Simulation summary

Within DFT-r2SCAN, LuSeF [P4/nmm] is found to have a unit cell volume of 100.8 Å³ and a number of formula units Z of 2.
Within DFT-r2SCAN, CoBeAl [I4mm] is found to have a unit cell volume (6 atoms) of 62.52 Å³.